First-principles data

compound; symmetry; case; functional; remark; result
ordered Hf0.5Zr0.5O2; No. 7; gallium incorporated on the hafnium sublattice complexed with lanthanum incorporated on the hafnium sublattice, chemically ordered alloy; HSE06 hybrid DFT; "the host may rearrange around Ga_Hf–La_Hf(+1); a lower state of Ga_Hf–La_Hf(+1) may be missing; the host may rearrange around Ga_Hf–La_Hf(0)"; "transition level above valence band (+1/0) 0.52 eV; transition level below conduction band (+1/0) 5.06 eV"
monoclinic LaTaO4; P21/c; N on O's site, site 4e at 0.33 0.67 0.95; r2SCAN with HSE06 band edges; -; "transition level above valence band (+3/+2) 2.05 eV; transition level below conduction band (+3/+2) 2.98 eV"
ZnTe; No. 216; antimony incorporated on the tellurium sublattice; HSE06 hybrid DFT; -; "transition level above valence band (0/-1) 0.48 eV; transition level below conduction band (0/-1) 1.84 eV"
langasite-type Ca3Al3NbSi2O14; -; hydrogen at an interstitial site; HSE06 hybrid DFT; -; "transition level above valence band (+1/0) 4.60 eV; transition level below conduction band (+1/0) 1.00 eV; transition level above valence band (0/-1) 4.83 eV; transition level below conduction band (0/-1) 0.76 eV"
AgTaO3; No. 167; hydrogen at an interstitial site; r2SCAN with HSE06 band edges; further charges may be stable; "transition level above valence band (+1/-1) 3.31 eV; transition level below conduction band (+1/-1) 0.06 eV"
wurtzite GaN; No. 186; calcium incorporated on the gallium sublattice complexed with fluorine at an interstitial site; r2SCAN meta-GGA; Ca_Ga–F_i can rearrange into a lower defect; transition level above valence band (-1/-2) 0.87 eV
monoclinic HfO2; -; calcium incorporated on the hafnium sublattice complexed with scandium incorporated on the hafnium sublattice; r2SCAN meta-GGA; the host may rearrange around Ca_Hf–Sc_Hf(-1); transition level above valence band (-1/-3) 0.81 eV
AgBiSCl2; No. 63; antisite silver on the bismuth sublattice; DD-RSH-CAM; further charges may be stable; "transition level above valence band (0/-1) 0.00 eV; transition level below conduction band (0/-1) 2.52 eV; transition level above valence band (-1/-2) 0.03 eV; transition level below conduction band (-1/-2) 2.49 eV"
ordered ZnTe0.75Se0.25; No. 215; fluorine incorporated on the tellurium sublattice; r2SCAN+rVV10 with HSE06 band edges; -; "transition level above valence band (+1/-1) 1.29 eV; transition level below conduction band (+1/-1) 0.80 eV"
cubic Y2O3; Ia-3; Al on Y's site next to Ge on Y's site; r2SCAN meta-GGA; -; "transition level above valence band (+2/+1) 0.24 eV; transition level above valence band (+1/-1) 2.85 eV"
K2ZnSb(SH)S3; No. 2; chlorine incorporated on the sulfur sublattice, lattice site 2i, frac. coords [0.01, 0.8, 0.29]; HSE06 hybrid DFT; -; "transition level above valence band (+1/0) 2.03 eV; transition level below conduction band (+1/0) 1.66 eV; transition level above valence band (0/-1) 2.33 eV; transition level below conduction band (0/-1) 1.36 eV"
Bi2In4S9; No. 165; antisite sulfur on the indium sublattice, 4d (1/3, 2/3, z) with z = 0.02; HSE06 hybrid DFT; -; "transition level above valence band (+1/-1) 0.91 eV; transition level below conduction band (+1/-1) 1.05 eV"
Cu2ScGaO4; No. 164; erbium incorporated on the copper sublattice; HSE06 hybrid DFT; "further charges may be stable; 4f levels left out"; "transition level above valence band (+2/+1) 2.29 eV; transition level below conduction band (+2/+1) 0.23 eV; transition level above valence band (+1/0) 2.46 eV; transition level below conduction band (+1/0) 0.06 eV"
lanthanum-silicon-oxygen glass (18.2 at.% La, 18.2 at.% Si and 63.6 at.% O); -; iron incorporated on the silicon site, average over sites; r2SCAN meta-GGA; "the same calculation in HSE06 failed its lab check; a learned potential made the glass"; "transition level above valence band (0/-1) 1.35 eV; transition level above valence band (-1/-2) 3.28 eV; transition level above valence band (-2/-3) 4.37 eV; transition level above valence band (+1/-1) 0.93 eV"
NdBi2O4I; No. 123; zirconium incorporated on the neodymium sublattice; HSE06 hybrid DFT; "further charges may be stable; 4f levels left out"; "transition level above valence band (+1/0) 2.04 eV; transition level below conduction band (+1/0) 0.00 eV"
wurtzite InP; P63mc; P vacancy; HSE06 hybrid DFT; further charges may be stable; "transition level above valence band (+3/+1) 0.12 eV; transition level below conduction band (+3/+1) 1.35 eV; transition level above valence band (+1/-1) 1.04 eV; transition level below conduction band (+1/-1) 0.44 eV"
Sr3GeO5; No. 130; vacancy on the oxygen sublattice, Wyckoff position 4c at (0.25, 0.25, 0.29); HSE06 hybrid DFT; further charges may be stable; "transition level above valence band (+2/+1) 2.88 eV; transition level below conduction band (+2/+1) 1.74 eV; transition level above valence band (+1/0) 4.00 eV; transition level below conduction band (+1/0) 0.62 eV"
MgCuAs; No. 129; copper self-interstitial; HSE06 hybrid DFT; -; "transition level above valence band (+1/0) 0.22 eV; transition level below conduction band (+1/0) 0.01 eV"
stannite Ag2CdGeSe4; No. 121; fluorine incorporated on the selenium sublattice; HSE06 hybrid DFT; -; "transition level above valence band (+1/0) 0.86 eV; transition level below conduction band (+1/0) 0.01 eV"
HgCd2O3; No. 166; lithium incorporated on the mercury sublattice; DD-RSH-CAM; further charges may be stable; "transition level above valence band (0/-1) 1.02 eV; transition level below conduction band (0/-1) 0.97 eV"
Ag3NbS4; P-43m; Ag vacancy; r2SCAN+rVV10 with HSE06 band edges; -; "transition level above valence band (0/-1) 0.28 eV; transition level below conduction band (0/-1) 2.28 eV"
Na3OCl; Pm-3m; O vacancy; DD-RSH-CAM; further charges may be stable; "transition level above valence band (+2/+1) 3.56 eV; transition level below conduction band (+2/+1) 2.42 eV; transition level above valence band (+1/0) 4.33 eV; transition level below conduction band (+1/0) 1.65 eV"
Cd2GeSiAs4; No. 82; lithium incorporated on the cadmium sublattice, Wyckoff position 2c at (0, 0.5, 0.25); DD-RSH-CAM; -; "transition level above valence band (0/-1) 0.02 eV; transition level below conduction band (0/-1) 1.08 eV"
CuBeGaSe3; Cm; N on Se's site, site 2a at 0.18 0 0.41; DD-RSH-CAM; -; "transition level above valence band (0/-1) 0.12 eV; transition level below conduction band (0/-1) 2.22 eV"
zircon-type LuVO4; -; silicon incorporated on the vanadium sublattice; HSE06 hybrid DFT; further charges may be stable; "transition level above valence band (0/-1) 0.94 eV; transition level below conduction band (0/-1) 3.54 eV"
Na3SiSe4; No. 14; vacancy on the silicon sublattice, Wyckoff position 4e at (0.11, 0.22, 0.03); HSE06 hybrid DFT; -; "transition level above valence band (0/-1) 2.09 eV; transition level below conduction band (0/-1) 0.64 eV"
Zn2OS; No. 122; nitrogen incorporated on the oxygen sublattice; HSE06 hybrid DFT; -; "transition level above valence band (0/-1) 0.85 eV; transition level below conduction band (0/-1) 1.71 eV"
RbAgSe4; No. 19; arsenic incorporated on the selenium sublattice, Wyckoff position 4a (0.14, 0.36, 0.82); r2SCAN+rVV10 with HSE06 band edges; -; "transition level above valence band (+1/0) 0.45 eV; transition level below conduction band (+1/0) 1.50 eV; transition level above valence band (0/-1) 1.02 eV; transition level below conduction band (0/-1) 0.93 eV"
Li8Nb2O9; P-1; Nb on Li's site, site 2i at 0.29 0.63 0.05; HSE06 hybrid DFT; further charges may be stable; "transition level above valence band (0/-1) 4.58 eV; transition level below conduction band (0/-1) 0.36 eV; transition level above valence band (-1/-2) 4.80 eV; transition level below conduction band (-1/-2) 0.14 eV"
K2ThSeS2; C2/m; Th vacancy; r2SCAN+rVV10 with HSE06 band edges; further charges may be stable; "transition level above valence band (+4/+2) 0.19 eV; transition level below conduction band (+4/+2) 3.48 eV; transition level above valence band (+2/0) 1.21 eV; transition level below conduction band (+2/0) 2.46 eV; transition level above valence band (0/-3) 1.81 eV; transition level below conduction band (0/-3) 1.85 eV"
Ag2BiSbSe4; Imma; Ag on Bi's site; HSE06 hybrid DFT; further charges may be stable; "transition level above valence band (0/-1) 0.00 eV; transition level below conduction band (0/-1) 0.66 eV; transition level above valence band (-1/-2) 0.00 eV; transition level below conduction band (-1/-2) 0.66 eV"
BeGeN2; No. 33; hydrogen at an interstitial site; r2SCAN with HSE06 band edges; -; "transition level above valence band (+1/-1) 3.29 eV; transition level below conduction band (+1/-1) 1.74 eV"